DFT results

crystal	space group	functional	remark	magnetic moment [μB per formula unit]
Rb3RhO4	I4/mmm	v2-sregTM	other calculations of this phase find no net moment	2.00
Sc2PdO4	P4/ncc	DFT-r2SCAN	-	0.00
α-PbO2-type germania	-	DFT-r2SCAN	-	0.00
Co2Te3	R-3	DFT-PBEsol	-	0.43
Co6ZrGe6	P6/mmm	DFT-r2SCAN	-	0.00
dicobalt phosphide	Fm-3m	r²SCAN+rVV10	-	0.00
HgGd	Pm-3m	DFT-r2SCAN	-	7.78
hexagonal FeGe	P6/mmm	BLYP	in its own antiferromagnetic order	0.00
CaNiO3	P63mc	DFT-r2SCAN	-	0.00
PtTe2	Pbca	r²SCAN+D4	-	0.00
PdCoFe2	Cmcm	optB88-vdW	another spin order may be lower	7.36
PrKTe2	R-3m	DFT-PBE	4f moments left out	0.00
Ag3Tl2KS3	P4/nmm	r²SCAN+rVV10	-	0.00
ZrAg2TeO6	R-3	r²SCAN+rVV10	-	0.00
Sr3SbBr3	Pm-3m	DFT-r2SCAN	-	0.00
La2SeI	R-3m	r²SCAN+rVV10	-	0.00
NaMoIn2F6	Fm-3m	MVS	another spin order may be lower	3.00
Al3ScO6	R-3	DFT-r2SCAN	-	0.00
InBa2KS4	Ama2	r²SCAN+rVV10	-	0.00
Al8Fe3KO17	Cm	DFT-r2SCAN	another spin order may be lower	4.99
cadmoindite (cadmium indium sulfide)	-	r²SCAN+rVV10	-	0.00
Eu3AsI3	I4132	r²SCAN+rVV10	the magnetic order is undecided	21.0
RhNi2Sb2Te2	P-3m1	DFT-r2SCAN	-	0.00
NiFeMn	I4mm	DFT-PBE	not the ground state; doubtful: the run may have ended in a false, metastable or unconverged electronic or spin state	3.84
AlAgGe2P4	I-42m	HSE06+D3	-	0.00
YNiIr	Imma	DFT-r2SCAN	-	0.00
NiAs-type chromium antimonide	-	DFT-PBE	other calculations of this phase find no net moment	2.77
Y2CrN	C2/m	DFT (LDA)	another spin order may be lower	3.40
SbCNCl6	Cm	r²SCAN+D4	-	0.00
fluorite-type Ga2Pt	-	r²SCAN+rVV10	-	0.00
AlTcGe	I4mm	DFT-r2SCAN	-	0.00
Ta2ZnS4	Pnnm	DFT-r2SCAN	-	0.00